Task: estimate the r2SCAN result for Ru₅MnTi₄ (space group #123).
Answer: electron occupation of the 3d subshell per titanium atom 2.8, EF-referenced center of mass of the occupied Ti 3d partial DOS -2.55 eV, electron occupation of the 3d subshell per manganese atom 5.5, EF-referenced center of mass of the occupied Mn 3d partial DOS -2.78 eV, electron occupation of the 4d subshell per ruthenium atom 7.4 and EF-referenced center of mass of the occupied Ru 4d partial DOS -2.70 eV

Q: What does r²SCAN+rVV10 with HSE06 band edges give for P6̄2m SrAs(101̄0)/Fm3̄m PbS(100)?
A: The valence band offset of SrAs with respect to PbS is 0.350 eV and the conduction band offset of SrAs with respect to PbS is 0.478 eV.

Task: estimate the r2SCAN result for MgB2H6 (space group P1).
Answer: CBM effective mass 2.20 m0

Task: estimate the HSE06 result for NiRu₂W (space group #123) (uniaxially strained by +2% along [001]).
Answer: mean atomic volume 13 A^3/atom

Task: estimate the PBEsol result for MoSiSb (space group #107).
Answer: B0 143 GPa

Q: What does evGW0 give for AlReGe (space group #129)?
A: The computed band-gap energy is 0.5 eV.

Task: estimate the r2SCAN result for InPd₉Nb₂ (space group #123) (remark: metallic, and in good metals electrons carry most of the heat).
Answer: Pugh's ductility index (B/G) 2.56, longitudinal wave velocity 5.07 km/s, transverse sound velocity 2.57 km/s, mean sound velocity vm 2.88 km/s, Debye temperature 344 K and minimum lattice thermal conductivity 0.91 W m-1 K-1

Task: estimate the r²SCAN+U result for MnRb₃O₃ (space group #14).
Answer: C44 17.3 GPa, C55 22.1 GPa, C66 15.2 GPa, C15 3.1 GPa, C25 -6.8 GPa and C35 9.2 GPa

Task: estimate the r2SCAN result for Ga₆Ni₅ (space group #71).
Answer: imaginary part of the dielectric constant due to interband transitions at 0.5 eV 116, imaginary part of the dielectric constant due to interband transitions at 0.75 eV 53, imaginary part of the dielectric constant due to interband transitions at 1 eV 27, imaginary part of the dielectric constant due to interband transitions at 1.25 eV 15, imaginary part of the dielectric constant due to interband transitions at 1.5 eV 10 and imaginary part of the dielectric constant due to interband transitions at 2 eV 13

Q: What does r2SCAN give for SnGa₆Ag (space group #2)?
A: The lightness in the CIE L*a*b* color space is 92, the a* (CIELAB colour) is -1, the b* coordinate in CIELAB colour space is -1 and the C* is 1.

Task: estimate the r2SCAN result for Zr₂HfScO (space group #123).
Answer: principal EFG component Vzz at the Sc site -1.16 ×10²¹ V/m², electric field gradient asymmetry η at the scandium nucleus 0.00, magnitude of the Sc quadrupole coupling constant 6.16 MHz, highest ν_NQR(Sc) 1.32 MHz, principal EFG component Vzz at the Hf site 2.81 ×10²¹ V/m² and electric field gradient asymmetry η at the hafnium nucleus 0.00

Task: estimate the r2SCAN result for TlAgPbF6 (space group P42nm).
Answer: r2SCAN gap without SOC 2.11 eV

Q: What does r2SCAN give for GaIr₂Fe₄Si (space group #115)?
A: The lightness in the CIE L*a*b* color space is 82, the a* (CIELAB colour) is -2, the b* coordinate in CIELAB colour space is 14 and the C* is 14.

Task: estimate the HSE06 result for LaAuSbS (space group R-3m).
Answer: computed band-gap energy 0.0 eV

Q: What does r²SCAN+U give for RbVF4·2H2O (space group C2/c)?
A: The VBM offset between the two spin channels is 3.12 eV and the absolute difference between majority- and minority-spin CBM energies is 1.25 eV.

Q: What does PBEsol+DMFT give for Mo5Al2 (space group R-3m)?
A: The largest local d moment surviving at long times in the paramagnet is 0.133 Bohr magnetons, the maximum instantaneous local moment of a d shell is 1.765 Bohr magnetons and the quasiparticle mass enhancement factor m*/mb is 1.112.

Task: estimate the HSE06 result for a random alloy of In2Se2.778O0.222 (space group P61).
Answer: computed band-gap energy 1.8 eV

Q: What does r2SCAN give for Co3RhAs4 (space group Pm)?
A: The ρλ product along the least favorable axis is 38.4 ×10⁻¹⁶ Ω m² and the spin polarization of the current is 22 %.

Task: estimate the r²SCAN+rVV10 result for ordered ZnTe₀.₅S₀.₅ (space group #139).
Answer: net spin moment 0.0 μ_B/atom

Task: estimate the r2SCAN result for Al2SbAs (space group I-42d).
Answer: shear modulus μ 38 GPa and modulus of elasticity 96 GPa

Task: estimate the r2SCAN result for Sr3YAl8 (space group R3m) (remark: metallic, and in good metals electrons carry most of the heat).
Answer: Pugh's ductility index (B/G) 1.32, longitudinal wave velocity 5.83 km/s, transverse sound velocity 3.58 km/s, mean sound velocity vm 3.95 km/s, Debye temperature 416 K and minimum lattice thermal conductivity 0.91 W m-1 K-1

Task: estimate the HSE06 result for defect chalcopyrite Ga₂CoS₄.
Answer: computed minimum direct band gap 3.21 eV

Task: estimate the Boltzmann equation in r²SCAN result for KAlSb4 (space group Pnma).
Answer: off-diagonal share of the lattice thermal conductivity at 300 K from r2SCAN Boltzmann transport 5.58 %, ratio of maximum to minimum directional lattice thermal conductivity at 300 K from the Boltzmann transport equation with the r2SCAN functional 4.42, lowest principal lattice thermal conductivity at 300 K from the phonon Boltzmann equation with r2SCAN force constants 0.66 W m-1 K-1, mean phonon Γ/ω at 300 K (r2SCAN BTE) 1.59 % and κl,avg (300 K, phonon BTE, r2SCAN) 1.42 W m-1 K-1

Q: What does r²SCAN with HSE06 band edges give for Ti vacancy in Zn2Ti3O8 (space group P4332)?
A: The (+4/+3) charge transition level above the VBM is 0.13 eV and the (+4/+3) charge transition level below the CBM is 4.29 eV.